DFT results

## Sr3Fe2RuO9 in P-3m1, No. 164
r2SCAN+U results
ρλ figure of merit along the worst transport axis: 127 ×10⁻¹⁶ Ω m²
transport spin polarization: 100 %

## Fm-3m LiI(100) on R3c Ag3AsS3(11-20)
r2SCAN+rVV10 results
work of separation (WoS): 0.347 J m-2
d_min (film–substrate): 2.48 Å
interface dipole: -0.283 eV

## ScRh3Sb2 in C2/m, No. 12
r²SCAN results
plasma frequency: 1.99 eV
Fermi velocity vF (rms): 2.46 ×10⁵ m/s
electrical resistivity times electron MFP: 34.9 ×10⁻¹⁶ Ω m²
lowest free-carrier plasma energy: 1.40 eV
largest principal plasma frequency: 2.68 eV
resistivity–mean free path product along the best axis: 19.7 ×10⁻¹⁶ Ω m²

## GaNbSi22O48 in C2, No. 5
r2SCAN+rVV10 results
calculated band gap: 3.7 eV

## CaRh4Si3 in P4/mmm, No. 123
r²SCAN results
reflectivity at 450 nm: 47 %
reflectivity at 550 nm: 56 %
reflectivity at 633 nm: 54 %
reflectivity at 650 nm: 53 %

## C12H12IN3O in P-1, No. 2
r2SCAN+rVV10 results
mean atoms-in-molecules (AIM) charge on C: 0.21 e
mean atoms-in-molecules (AIM) charge on H: 0.12 e
mean atoms-in-molecules (AIM) charge on O: -1.22 e
mean atoms-in-molecules (AIM) charge on N: -1.00 e
mean atoms-in-molecules (AIM) charge on I: 0.19 e

## PdGeO4 in C2/m, No. 12, palladium-site samarium, reservoirs: phases into which the host would decompose
r2SCAN+rVV10 with HSE06 band edges results
defect formation energy at the valence band maximum (q = -1): 5.03 eV

## Ti2CuBi3 in P-4m2, No. 115
HSE results
calculated band gap: 0.0 eV

## 2H-tungsten disulfide, sulfur-site vacancy, under the most favorable growth conditions for the defect
r2SCAN+rVV10 with HSE06 band edges results
formation energy with the Fermi level at midgap: 1.87 eV

## BaAl2Te4 in P4/nbm, No. 125, barium-site vacancy, under the most favorable growth conditions for the defect
r2SCAN+rVV10 with HSE06 band edges results
formation energy with the Fermi level at midgap: 0.87 eV

## LaMo2O6 in P21, No. 4
HSE results
calculated band gap: 1.8 eV

## La4GeSi3 in Pmm2
r²SCAN results
germanium electric field gradient (Vzz): -8.96 ×10²¹ V/m²
EFG asymmetry (Ge): 0.58
magnitude of CQ(Ge): 42.5 MHz
highest Ge NQR frequency: 6.88 MHz

## LiVSe2 in R3m, -0.75% biaxial strain in the (0001) plane
r²SCAN results
calculated band gap: 0.5 eV

## V8Al4C3N in P-3m1, No. 164
r²SCAN results
modulus of rigidity: 138 GPa
modulus of elasticity in tension: 332 GPa
Poisson's ratio ν: 0.20
volumetric mass density: 5.00 g/cm³
incompressibility K: 187 GPa
universal elastic anisotropy (AU): 0.10

## Li4NCl in C2/m, Co substituting for Li (6-fold site), under -1.5% of biaxial strain in the (10-10) plane (on the ordered crystal's own axes), 1 in 16
BLYP results
net spin magnetisation per cell: 2 Bohr magnetons
largest atomic spin magnetic moment: 1.578 Bohr magnetons

## C3H11NO7P2Zn in P-1
r2SCAN+rVV10 results
VB1–VB2 splitting: 0.11 eV

## Mg10PtBi4 in I4/m, No. 87
r2SCAN shifted to the HSE06 gap with spin–orbit coupling results
calculated onset–gap separation (E_onset − E_gap): 0.00 eV
optical absorption edge at 10 μm⁻¹ (direct transitions only): 1.13 eV
absorption coefficient at 589 nm from direct transitions: 57 per μm
ideal solar cell efficiency for a 0.5 μm thick absorber with direct absorption only: 2.4 %

## beta-Ti2Se
r²SCAN results
remark: metallic, and in good metals electrons carry most of the heat
K/G: 1.81
longitudinal sound velocity: 6.31 km/s
transverse speed of sound: 3.56 km/s
average speed of sound: 3.96 km/s
Debye temperature: 465 K
amorphous limit of the lattice thermal conductivity: 1.2 W m-1 K-1

## ScNbIr2Bi2 in Pmn21, at 600 K
r²SCAN results
50% thermal conductivity accumulation frequency: 48 cm-1
90% thermal conductivity accumulation frequency: 89 cm-1

## CrPt2Cu in P4/mmm, No. 123
r²SCAN results
electronic density of states near the Fermi level (within about 0.4 eV): 0.523 states/eV per atom
GH: 99.15 GPa
aggregate Young's modulus Y (VRH): 255.9 GPa
largest atomic spin magnetic moment: 2.940 Bohr magnetons
Poisson's ratio (Hill): 0.291
isotropic aggregate VP: 4.703 km/s

## InGaAs2 in I-42d
GW (G0W0 from r2SCAN) results
calculated band gap: 0.9 eV
measured: Ga0.5In0.5As (alloy, F-43m): band gap = 0.72 eV (polycrystal, 300 K, direct, n = 5e16 to 2.5e18 cm-3, photoconductivity)

## CS2 in Pnma
rVV10 results
calculated band gap: 2.6 eV

## Nb4NiSi in I422, No. 97
r²SCAN results
NN Ni–Si separation: 2.50 Å
NN Nb–Ni separation: 2.64 Å

## Sc2Cd2C in R-3m
r²SCAN results
ħω_p (intraband, unscreened): 4.16 eV
minimum unscreened ħω_p over polarizations: 3.40 eV
lowest plasmon energy: 10.22 eV
localized surface plasmon resonance quality factor −ε1/ε2 at 633 nm: 0.28
solar energy absorption of an opaque layer: 37 %
visible transmittance T_vis at a film thickness of 10 nm: 23 %

## ZrAu2Zn in P4/mmm, No. 123
GGA-PBEsol results
lowest zone-centre optic mode frequency (negative when imaginary): 74.37 cm-1
phonon resistivity ρph perpendicular to c at T = 300 K: 13.53 micro-ohm cm
phonon contribution to the c-axis resistivity at 300 K: 19.62 micro-ohm cm
λ: 0.543
electron mean free path (EMFP) at 300 K: 6.985 nm

## Zr2Pd2Bi in P4/mbm
r²SCAN results
real relative permittivity (n² − k²) at 633 nm: 5.2
optical dielectric constant (imaginary part, 633 nm): 25

## Sc3Ni3Si in C2/m
r²SCAN results
Fermi-level DOS projected onto Sc 3d orbitals (per eV per Sc atom): 0.76
Fermi-level DOS projected onto Ni 3d orbitals (per eV per Ni atom): 0.42
Fermi-level DOS projected onto Si 3p orbitals (per eV per Si atom): 0.50

## rhombohedral LaAlO3 (10-14) covered by cubic AlP (110)
r2SCAN+rVV10 with HSE06 band edges results
VBO (AlP − LaAlO3): 3.29 eV
CBO (AlP − LaAlO3): 0.312 eV

## C6H3ClF5N in P-1
r2SCAN with spin–orbit coupling results
spin splitting of the valence band: 0.00 meV
valence-band spin-splitting strength αv: 0.00 eV Å
energy separation of the spin-split conduction bands: 0.00 meV
spin-splitting strength α in the conduction band: 0.00 eV Å

## Sr4OI6 in P63mc, No. 186
r2SCAN+rVV10 and r2SCAN results
frequency ω of the strongest infrared-active mode: 332 cm-1
integrated molar absorption coefficient of the strongest IR band: 1040 km/mol
total IR intensity: 2402 km/mol
frequency of the highest polar LO mode: 369 cm-1

## LaSc2Pt2 in I4/mmm
r²SCAN results
spin polarization P at the Fermi energy: 19 %

## La2Rh3Ga2 in Cmcm, No. 63
r²SCAN results
Ga 4s orbital occupancy per atom: 1.1
barycentre of the filled part of the Ga 4s band referenced to the Fermi energy: -6.70 eV
Ga 4p orbital occupancy per atom: 2.0
barycentre of the filled part of the Ga 4p band referenced to the Fermi energy: -2.99 eV